Calculated properties

Within r2SCAN, intermetallic AlZr₂Sn [I4/mmm, #139] is found to have a unit cell volume of 164.9 Å³ and a number of formula units Z of 2.
intermetallic NiTa [P4/nmm, #129] was studied in LDA, where its unit cell volume (Z = 2) equals 55.07 Å³.
monoclinic sodium carbonate was studied in LDA, where its unit cell volume equals 254.3 Å³ and its number of formula units Z equals 4.
Within MACE-MPA-0 (machine-learned potential), Sc2C3N6 [C2/m] is found to have a unit cell volume (Z = 2) of 252.8 Å³.
Within r2SCAN+D3(BJ), VMoSe₃Te [Cm, #8] is found to have a unit cell volume (12 atoms) of 254.4 Å³.
Within r2SCAN, intermetallic Ti₂IrAl₂ [P-1, #2] is found to have a unit cell volume (5 atoms) of 76.38 Å³.
C54 titanium disilicide was studied in PBE, where its unit cell volume (24 atoms) equals 340.2 Å³ and its volume per atom equals 14.17 Å³.
Ge₃S₄Te₂ [P-3m1, #164] was studied in rev-vdW-DF2, where its unit cell volume equals 199.7 Å³, its number of atoms in the cell equals 9 and its volume per atom equals 22.18 Å³.
Within r2SCAN, intermetallic ScHfRe₃Al [R3m, #160] is found to have a unit cell volume (hexagonal axes) of 305.5 Å³ and a number of atoms in the cell of 18.
CsBCl₄ [P4₂/nmc, #137] was studied in r2SCAN+rVV10, where its unit cell volume (Z = 2) equals 351.7 Å³ and its volume per atom equals 29.31 Å³.
SiNHCl₇ [P1, #1] was studied in r2SCAN+rVV10, where its unit cell volume (20 atoms) equals 520.2 Å³.
Within r2SCAN, In₂SbAs [Cm, #8] is found to have a unit cell volume of 508.9 Å³ and a number of atoms in the cell of 16.